Simulation summary

AM05 run on MnP-type platinum silicide finished: cell volume = 118.2 Å³, number of formula units Z = 4
Stillinger-Weber (force field) run on Cd6HgS7 (space group R3m, #160) finished: cell volume (hexagonal axes, Z = 3) = 1045 Å³
r2SCAN meta-GGA run on CuZn2Ta2N5 (space group Cmc21, #36) finished: cell volume (40 atoms) = 501.6 Å³
SCC-DFTB (tight binding) run on Ag (space group Fm-3m) finished: cell volume (4 atoms) = 77.06 Å³